LiSiB (P63mc)
functional: r2SCAN for the defects, against the other code's G0W0 band edges
p-type doping limit above G0W0's valence-band top: -0.64 eV
n-type doping limit below G0W0's conduction-band bottom: 1.09 eV